Simulation summary

compound; symmetry; functional; result
Ti3AuO (titanium gold oxide); Cmcm; DFT (r2SCAN); "E_hull 40 meV/atom; E_coh 5.44 eV/atom; density of states at the Fermi energy 0.64 per eV per atom; band value of the electronic specific heat coefficient 7.50 mJ/(mol K²); calculated density 8.41 g cm⁻³; ΔH_f (incl. SOC) -1.402 eV/atom"
LaY2Ge4 (lanthanum yttrium germanide); Immm; DFT (r2SCAN); "E_hull 23 meV/atom; E_coh 4.83 eV/atom; density of states at the Fermi energy 0.39 per eV per atom; band value of the electronic specific heat coefficient 6.37 mJ/(mol K²); calculated density 6.22 g cm⁻³"
intermetallic Fe2NiPt; P4/mmm; DFT (r2SCAN); "E_hull 0.0 meV/atom; E_coh 5.16 eV/atom; density of states at the Fermi energy 0.63 per eV per atom; band value of the electronic specific heat coefficient 5.92 mJ/(mol K²); calculated density 12.04 g cm⁻³; ΔH_f (incl. SOC) -0.242 eV/atom"
YSc2Ir; Pnma; DFT (r2SCAN); "E_hull 48 meV/atom; E_coh 5.45 eV/atom; density of states at the Fermi energy 0.94 per eV per atom; band value of the electronic specific heat coefficient 8.84 mJ/(mol K²); calculated density 6.63 g cm⁻³; ΔH_f (incl. SOC) -0.623 eV/atom"
PdTe2Se2; C2/m; r2SCAN+rVV10; "E_hull 76 meV/atom; E_coh 3.11 eV/atom; density of states at the Fermi energy 0.37 per eV per atom; band value of the electronic specific heat coefficient 4.40 mJ/(mol K²); calculated density 6.34 g cm⁻³; ΔH_f (incl. SOC) -0.133 eV/atom"
K4Pu3ZrTe8; R-3m; r2SCAN+rVV10; "E_hull 5 meV/atom; E_coh 3.93 eV/atom; density of states at the Fermi energy 0.59 per eV per atom; band value of the electronic specific heat coefficient 22.2 mJ/(mol K²); calculated density 5.86 g cm⁻³; ΔH_f (incl. SOC) -1.355 eV/atom"
Ce2PdSi3; P6/mmm; DFT (r2SCAN); "E_hull 0.0 meV/atom; E_coh 5.28 eV/atom; density of states at the Fermi energy 0.66 per eV per atom; band value of the electronic specific heat coefficient 9.36 mJ/(mol K²); calculated density 6.20 g cm⁻³"
intermetallic BaCaPd10; Pmmm; DFT (r2SCAN); "E_hull 8 meV/atom; E_coh 4.12 eV/atom; density of states at the Fermi energy 0.90 per eV per atom; band value of the electronic specific heat coefficient 25.4 mJ/(mol K²); calculated density 9.23 g cm⁻³"
TaV2W2Si10 (tantalum vanadium tungsten silicide); I4/mmm; DFT (r2SCAN); "E_hull 46 meV/atom; E_coh 5.68 eV/atom; density of states at the Fermi energy 0.25 per eV per atom; band value of the electronic specific heat coefficient 8.8 mJ/(mol K²); calculated density 7.76 g cm⁻³; ΔH_f (incl. SOC) -0.347 eV/atom"
La3Co7Cu2; R-3m; DFT (r2SCAN); "E_hull 84 meV/atom; E_coh 4.38 eV/atom; density of states at the Fermi energy 0.60 per eV per atom; band value of the electronic specific heat coefficient 17.0 mJ/(mol K²); calculated density 8.25 g cm⁻³"
V3O5F; C2/m; r2SCAN+U; "E_hull 21 meV/atom; density of states at the Fermi energy 0.21 per eV per atom; band value of the electronic specific heat coefficient 4.50 mJ/(mol K²); calculated density 4.57 g cm⁻³"
RbSe6 (rubidium selenide); C2/c; r2SCAN+rVV10; "E_hull 20 meV/atom; E_coh 2.77 eV/atom; density of states at the Fermi energy 0.12 per eV per atom; band value of the electronic specific heat coefficient 1.96 mJ/(mol K²); calculated density 4.62 g cm⁻³"